With DFT (r2SCAN), we obtain for Ca<sub>3</sub>AgGa<sub>2</sub> (space group Cmmm, no. 65) a volume per atom of 24.5 A^3/atom.

Calculations on Sr2AgZn4In3 (space group P-4m2) with DFT (r2SCAN) yield a V<sub>zz</sub> at the Sr nucleus of 1.57 ×10²¹ V/m², a Sr-site field-gradient asymmetry parameter of 0.22, an unsigned quadrupole coupling constant (QCC) of Sr of 11.6 MHz, a highest pure quadrupole resonance frequency of strontium of 1.93 MHz, a V<sub>zz</sub> at the Ag nucleus of 5.58 ×10²¹ V/m² and an Ag-site field-gradient asymmetry parameter of 0.00.

With DFT (r2SCAN), we obtain for LiTa<sub>3</sub>Os<sub>4</sub> (space group I4/mmm, no. 139) a volume per atom of 15.2 A^3/atom.

With DFT (r2SCAN), we obtain for DyCu3Ga2 (space group P6/mmm) a stiffness matrix element C<sub>11</sub> of 169 GPa, a stiffness matrix element C<sub>12</sub> of 78.5 GPa, a stiffness matrix element C<sub>13</sub> of 79.8 GPa, a stiffness matrix element C<sub>33</sub> of 225 GPa and a stiffness matrix element C<sub>44</sub> of 66.3 GPa.